First-principles data

When Cu4O3 (I41/amd) is calculated with HISS (remark: other calculations of this phase find no net moment), the total magnetic moment is 2.00 μB/formula unit.
We ran DFT-PBE on TiSiCSn (R3m) and found that its net moment is 0.35 μB/formula unit.
When Zr2BN (I4_1/amd, #141) is calculated with DFT (r2SCAN), the magnetic moment is 0.00 μB/formula unit.
We ran DFT (r2SCAN) on Na2W2Mo2O13 (Fmm2, #42) and found that its magnetic moment is 0.00 μB/formula unit.
When Mn2AlB (Pmn21) is calculated with DFT-PBEsol (remark: another spin order may be lower), the total magnetic moment is 3.40 μB per formula unit.
When Na3Mn2SbO6 (C2/m, #12) is calculated with r²SCAN+U, the net magnetic moment is 0.00 μB/formula unit.
We ran DFT (r2SCAN) on K2MgWO2(PO4)2 (P1) and found that its total spin moment per formula unit is 0.00 μB.
We ran DFT (r2SCAN) on Li7NpSe6 (R3) and found that its total magnetic moment is 0.00 μB per formula unit.
When manganese aluminum boride MAB phase is calculated with DFT-PBE (remark: other calculations of this phase find no net moment), the total spin moment per formula unit is 0.80 μB.
When CsKHg2I6 (C2221) is calculated with DFT-PBE, the total magnetic moment per formula unit is 0.00 μB.
When ZrTaN (P4/nmm, #129) is calculated with DFT (r2SCAN), the total spin moment is 0.00 μB/formula unit.
We ran vdW-DF-cx on cesium nickel chloride (CsNiCl3) (P6_3/mmc, #194) (remark: other calculations of this phase find no net moment) and found that its total magnetic moment is 2.0 μB per formula unit.
When lanthanum iodide (LaI3) (P6_3/m, #176) is calculated with DFT-PBEsol, the total magnetic moment is 0.00 μB per formula unit.
We ran DFT (r2SCAN) on CrTe5 (Cmcm, #63) (remark: another spin order may be lower) and found that its total spin moment per formula unit is 2.08 μB.
When LaRh5 (P6/mmm) is calculated with DFT (r2SCAN), the total magnetic moment is 0.00 μB/formula unit.
When Fe3O(BO3)2 (P-1, #2) is calculated with r²SCAN+U, the total magnetic moment is 0.00 μB per formula unit.
We ran DFT (r2SCAN) on sodium selenate (Na2SeO4) (Fddd, #70) and found that its net moment per formula unit is 0.00 μB.
When Ba5In4Te4S7 (Imm2, #44) is calculated with r²SCAN+rVV10, the magnetic moment per formula unit is 0.00 μB.
We ran DFT (r2SCAN) on Ni2Po2Br (R-3m, #166) and found that its total magnetic moment per formula unit is 0.00 μB.
We ran DFT (r2SCAN) on Y5Co2 (C2/c, #15) and found that its net magnetic moment is 0.00 μB/formula unit.
We ran r²SCAN+rVV10 on Li9La2Mg3As7 (P-6) and found that its magnetic moment is 0.00 μB/formula unit.
We ran DFT (r2SCAN) on Co3Zn4 (I4/mmm) and found that its total magnetic moment is 5.00 μB per formula unit.
We ran r²SCAN+rVV10 on CsCdP (P4/nmm, #129) and found that its total magnetic moment per formula unit is 0.00 μB.
When carlfriesite (CaTe3O8) is calculated with hybrid DFT (HSE06), the magnetic moment per formula unit is 0.00 μB.